DFT results

PET-OMAD-S (machine-learned potential) predicts that orthorhombic ordered In0.5Ga0.5 (Aem2) has a cell volume of 377.1 Å³, a number of atoms in the cell of 16 and a volume per atom of 23.57 Å³.

PET-OMat-S (machine-learned potential) gives VCo2Pb (Fm-3m) a cell volume of 230.9 Å³, a number of atoms in the cell of 16 and a volume per atom of 14.43 Å³.

rev-vdW-DF2 gives Ca2MgPt4Ge3 (P-4m2) a cell volume (10 atoms) of 192.1 Å³.

PET-OMAD-S (machine-learned potential) gives orthorhombic ordered Zr0.5Ti0.5Si2 (F222) a cell volume (24 atoms) of 362.0 Å³.

OFR2 gives rock-salt HfC (Fm-3m) a cell volume (Z = 4) of 98.65 Å³ and a volume per atom of 12.33 Å³.

r2SCAN predicts that orthorhombic Ta2NbWMo2 (Cmm2) has a cell volume (12 atoms) of 200.5 Å³.

PBE predicts that L11 PdPt (R-3m) has a cell volume (hexagonal axes) of 92.34 Å³ and a number of atoms in the cell of 6.

r²SCAN+rVV10 gives VTiCN (R3m) a cell volume (hexagonal axes, 12 atoms) of 110.5 Å³.

r2SCAN gives Ru2HfGe (Fm-3m) a cell volume (16 atoms) of 240.2 Å³.

HSE06 predicts that rhombohedral ordered BaGa0.5Al0.5 (R3m) has a cell volume (hexagonal axes) of 490.0 Å³, a number of atoms in the cell of 12 and a volume per atom of 40.84 Å³.

PBEsol gives orthorhombic SiC (Imm2) a cell volume (12 atoms) of 130.1 Å³.

PBE+D3(BJ) predicts that hexagonal ordered WS1.5Se0.5 (P-6m2) has a cell volume (12 atoms) of 215.9 Å³.